Task: estimate the a learned potential, harmonic, on a structure that the potential relaxed and DFT didn't result for NbSbO4 (space group #9).
Answer: ω_upper/ω_lower of the lowest phonon gap (MLIP, 1 if none) 1.02, ZPE (MLIP) 67.5 meV atom⁻¹ and vibrational contribution to the entropy at T = 298 K (ML potential) 124.2 J/(mol K)

Q: What does a learned potential, harmonic, on a structure that the potential relaxed and DFT didn't give for mercury selenide (HgSe) (space group #216)?
A: The ω_upper/ω_lower of the lowest phonon gap (MLIP, 1 if none) is 1.31, the ZPE (MLIP) is 20.0 meV atom⁻¹ and the vibrational contribution to the entropy at T = 298 K (ML potential) is 100.4 J/(mol K).
As measured, it has a standard entropy of 98.5 J/(mol K) (α, 298 K).